| compound | symmetry | theory | result |
|---|---|---|---|
| CA6 (CaAl₁₂O₁₉) | P6₃mc | r2SCAN | vibrational free energy (50 K) 90 meV/atom; vibrational free energy (100 K) 89 meV/atom; vibrational free energy (200 K) 85 meV/atom; vibrational free energy (298 K) 76 meV/atom; vibrational free energy (600 K) 15 meV/atom; vibrational free energy (1000 K) -117 meV/atom |
| Na₃GdBr₆ | P2₁/c | r²SCAN+rVV10 | vibrational free energy (50 K) 17 meV/atom; vibrational free energy (100 K) 9 meV/atom; vibrational free energy (200 K) -22 meV/atom; vibrational free energy (298 K) -64 meV/atom; vibrational free energy (600 K) -239 meV/atom; vibrational free energy (1000 K) -531 meV/atom |
| NdCrGe3 | P63/mmc | r2SCAN | vibrational free energy (50 K) 28 meV/atom; vibrational free energy (100 K) 24 meV/atom; vibrational free energy (200 K) 3 meV/atom; vibrational free energy (298 K) -28 meV/atom; vibrational free energy (600 K) -168 meV/atom; vibrational free energy (1000 K) -414 meV/atom |
| ThOs2Si2 | I4/mmm | r2SCAN | vibrational free energy (50 K) 40 meV/atom; vibrational free energy (100 K) 36 meV/atom; vibrational free energy (200 K) 19 meV/atom; vibrational free energy (298 K) -7 meV/atom; vibrational free energy (600 K) -130 meV/atom; vibrational free energy (1000 K) -352 meV/atom |
| Y₃NiAl₃Ge₂ | P-62m | r2SCAN | vibrational free energy (50 K) 34 meV/atom; vibrational free energy (100 K) 31 meV/atom; vibrational free energy (200 K) 15 meV/atom; vibrational free energy (298 K) -12 meV/atom; vibrational free energy (600 K) -137 meV/atom; vibrational free energy (1000 K) -361 meV/atom |
| BaAg2SiSe3S | P1 | r²SCAN+rVV10 | vibrational free energy (50 K) 27 meV/atom; vibrational free energy (100 K) 21 meV/atom; vibrational free energy (298 K) -43 meV/atom; vibrational free energy (600 K) -198 meV/atom; vibrational free energy (1000 K) -464 meV/atom |
| theta-tantalum mononitride | - | r2SCAN | vibrational free energy (50 K) 71 meV/atom; vibrational free energy (100 K) 70 meV/atom; vibrational free energy (200 K) 63 meV/atom; vibrational free energy (298 K) 49 meV/atom; vibrational free energy (600 K) -29 meV/atom; vibrational free energy (1000 K) -188 meV/atom |
| SnGeO₄ | I4₁md | r2SCAN | vibrational free energy (50 K) 76 meV/atom; vibrational free energy (100 K) 76 meV/atom; vibrational free energy (200 K) 69 meV/atom; vibrational free energy (298 K) 56 meV/atom; vibrational free energy (600 K) -19 meV/atom; vibrational free energy (1000 K) -172 meV/atom |
| rhombohedral lanthanum nickel manganite | - | r²SCAN+U | vibrational free energy (50 K) 60 meV/atom; vibrational free energy (100 K) 58 meV/atom; vibrational free energy (200 K) 48 meV/atom; vibrational free energy (298 K) 30 meV/atom; vibrational free energy (600 K) -62 meV/atom; vibrational free energy (1000 K) -241 meV/atom |
| Cs₃Er₂Br₉ | R-3c | r²SCAN+rVV10 | vibrational free energy (50 K) 14 meV/atom; vibrational free energy (100 K) 4 meV/atom; vibrational free energy (200 K) -32 meV/atom; vibrational free energy (298 K) -80 meV/atom; vibrational free energy (600 K) -270 meV/atom; vibrational free energy (1000 K) -582 meV/atom |
| Ti₇TaC₈ | Fm-3m | r2SCAN | vibrational free energy (50 K) 82 meV/atom; vibrational free energy (100 K) 81 meV/atom; vibrational free energy (200 K) 77 meV/atom; vibrational free energy (298 K) 66 meV/atom; vibrational free energy (600 K) 1 meV/atom; vibrational free energy (1000 K) -140 meV/atom |
| RuSi | C2/m | r2SCAN | vibrational free energy (50 K) 45 meV/atom; vibrational free energy (100 K) 44 meV/atom; vibrational free energy (200 K) 33 meV/atom; vibrational free energy (298 K) 12 meV/atom; vibrational free energy (600 K) -92 meV/atom; vibrational free energy (1000 K) -288 meV/atom |
| Ag₂ZrTeO₆ | R-3 | r2SCAN | vibrational free energy (50 K) 58 meV/atom; vibrational free energy (100 K) 55 meV/atom; vibrational free energy (200 K) 43 meV/atom; vibrational free energy (298 K) 22 meV/atom; vibrational free energy (600 K) -79 meV/atom; vibrational free energy (1000 K) -270 meV/atom |
| Zn₂(TeO₃)F₂ | Pnma | r2SCAN | vibrational free energy (50 K) 55 meV/atom; vibrational free energy (100 K) 53 meV/atom; vibrational free energy (200 K) 41 meV/atom; vibrational free energy (298 K) 20 meV/atom; vibrational free energy (600 K) -81 meV/atom; vibrational free energy (1000 K) -271 meV/atom |
| shandite-type Pd₃Tl₂S₂ | - | r2SCAN | vibrational free energy (50 K) 25 meV/atom; vibrational free energy (100 K) 18 meV/atom; vibrational free energy (200 K) -9 meV/atom; vibrational free energy (298 K) -47 meV/atom; vibrational free energy (600 K) -207 meV/atom; vibrational free energy (1000 K) -478 meV/atom |
| Mg(VO)₂(PO₄)₂ | C2/m | r²SCAN+U | vibrational free energy (50 K) 92 meV/atom; vibrational free energy (100 K) 91 meV/atom; vibrational free energy (200 K) 85 meV/atom; vibrational free energy (298 K) 73 meV/atom; vibrational free energy (600 K) 4 meV/atom; vibrational free energy (1000 K) -138 meV/atom |
| tau-manganese aluminum | P4/mmm | r2SCAN | vibrational free energy (50 K) 45 meV/atom; vibrational free energy (100 K) 43 meV/atom; vibrational free energy (200 K) 33 meV/atom; vibrational free energy (298 K) 12 meV/atom; vibrational free energy (600 K) -91 meV/atom; vibrational free energy (1000 K) -286 meV/atom |
| nickel(II) orthosilicate spinel | - | r²SCAN+U | vibrational free energy (50 K) 82 meV/atom; vibrational free energy (100 K) 81 meV/atom; vibrational free energy (200 K) 76 meV/atom; vibrational free energy (298 K) 64 meV/atom; vibrational free energy (600 K) -5 meV/atom; vibrational free energy (1000 K) -149 meV/atom |
| Ba₅CaTe₆ | C2/m | r²SCAN+rVV10 | vibrational free energy (50 K) 14 meV/atom; vibrational free energy (100 K) 6 meV/atom; vibrational free energy (200 K) -27 meV/atom; vibrational free energy (298 K) -71 meV/atom; vibrational free energy (600 K) -253 meV/atom; vibrational free energy (1000 K) -555 meV/atom |
| indium oxyhydroxide (InO(OH)) | Pmn2₁ | r2SCAN | vibrational free energy (50 K) 123 meV/atom; vibrational free energy (100 K) 122 meV/atom; vibrational free energy (200 K) 115 meV/atom; vibrational free energy (298 K) 102 meV/atom; vibrational free energy (600 K) 33 meV/atom; vibrational free energy (1000 K) -107 meV/atom |
| BaCu(PO₄)F | P2₁2₁2₁ | r2SCAN | vibrational free energy (50 K) 73 meV/atom; vibrational free energy (100 K) 71 meV/atom; vibrational free energy (200 K) 60 meV/atom; vibrational free energy (298 K) 42 meV/atom; vibrational free energy (600 K) -50 meV/atom; vibrational free energy (1000 K) -225 meV/atom |
| Ti₂PbC MAX phase | - | r2SCAN | vibrational free energy (50 K) 53 meV/atom; vibrational free energy (100 K) 50 meV/atom; vibrational free energy (200 K) 37 meV/atom; vibrational free energy (298 K) 16 meV/atom; vibrational free energy (600 K) -89 meV/atom; vibrational free energy (1000 K) -285 meV/atom |
| Cs2V4O9 | P42/m | r²SCAN+U | vibrational free energy (50 K) 67 meV/atom; vibrational free energy (100 K) 64 meV/atom; vibrational free energy (200 K) 51 meV/atom; vibrational free energy (298 K) 30 meV/atom; vibrational free energy (600 K) -69 meV/atom; vibrational free energy (1000 K) -254 meV/atom |
| high-temperature clinoenstatite (MgSiO3) | C2/c | r2SCAN | vibrational free energy (50 K) 92 meV/atom; vibrational free energy (100 K) 92 meV/atom; vibrational free energy (200 K) 87 meV/atom; vibrational free energy (298 K) 76 meV/atom; vibrational free energy (600 K) 11 meV/atom; vibrational free energy (1000 K) -126 meV/atom |
| TiTc | Pm-3m | r2SCAN | vibrational free energy (50 K) 38 meV/atom; vibrational free energy (100 K) 36 meV/atom; vibrational free energy (200 K) 22 meV/atom; vibrational free energy (298 K) -2 meV/atom; vibrational free energy (600 K) -117 meV/atom; vibrational free energy (1000 K) -329 meV/atom |
| CuAlGeS₄ | I-4 | r2SCAN | vibrational free energy (50 K) 45 meV/atom; vibrational free energy (100 K) 43 meV/atom; vibrational free energy (200 K) 29 meV/atom; vibrational free energy (298 K) 6 meV/atom; vibrational free energy (600 K) -106 meV/atom; vibrational free energy (1000 K) -311 meV/atom |
| OsOCl₂ | Immm | r²SCAN+rVV10 | vibrational free energy (50 K) 54 meV/atom; vibrational free energy (100 K) 52 meV/atom; vibrational free energy (200 K) 39 meV/atom; vibrational free energy (298 K) 18 meV/atom; vibrational free energy (600 K) -87 meV/atom; vibrational free energy (1000 K) -281 meV/atom |
| Ca₃C₃Se | P-6m2 | r2SCAN | vibrational free energy (50 K) 66 meV/atom; vibrational free energy (100 K) 63 meV/atom; vibrational free energy (200 K) 50 meV/atom; vibrational free energy (298 K) 27 meV/atom; vibrational free energy (600 K) -78 meV/atom; vibrational free energy (1000 K) -272 meV/atom |
| K₂Zn(SeO₃)₂ | R-3m | r2SCAN | vibrational free energy (50 K) 56 meV/atom; vibrational free energy (100 K) 54 meV/atom; vibrational free energy (200 K) 39 meV/atom; vibrational free energy (298 K) 17 meV/atom; vibrational free energy (600 K) -91 meV/atom; vibrational free energy (1000 K) -289 meV/atom |
| Rb₂SiAs₂ | Ibam | r²SCAN+rVV10 | vibrational free energy (50 K) 27 meV/atom; vibrational free energy (100 K) 20 meV/atom; vibrational free energy (200 K) -6 meV/atom; vibrational free energy (298 K) -43 meV/atom; vibrational free energy (600 K) -200 meV/atom; vibrational free energy (1000 K) -467 meV/atom |
| Mg₄GeSi | R-3m | r2SCAN | vibrational free energy (50 K) 40 meV/atom; vibrational free energy (100 K) 38 meV/atom; vibrational free energy (200 K) 24 meV/atom; vibrational free energy (298 K) 1 meV/atom; vibrational free energy (600 K) -112 meV/atom; vibrational free energy (1000 K) -320 meV/atom |
| Heusler ScPd₂In | Fm-3m | r2SCAN | vibrational free energy (50 K) 23 meV/atom; vibrational free energy (100 K) 17 meV/atom; vibrational free energy (200 K) -9 meV/atom; vibrational free energy (298 K) -45 meV/atom; vibrational free energy (600 K) -202 meV/atom; vibrational free energy (1000 K) -470 meV/atom |